{"formula": "TiNb", "sg": "Pm-3m", "xc": "r2SCAN meta-GGA", "conventional cell volume (2 atoms) [Å³]": 35.42}
{"formula": "BaCu4Sb2", "sg": "No. 166", "xc": "PET-MAD-S 1.6 (machine-learned potential)", "conventional cell volume (hexagonal axes, 21 atoms) [Å³]": 428.9}
{"formula": "CeAu2Sn2", "sg": "No. 139", "xc": "r2SCAN meta-GGA", "conventional cell volume [Å³]": 244.9, "number of atoms in the cell": 10, "volume per atom [Å³]": 24.49}
{"formula": "Zn4SbPN6", "sg": "No. 8", "xc": "HSE06 hybrid DFT", "conventional cell volume [Å³]": 281.7, "number of atoms in the cell": 24}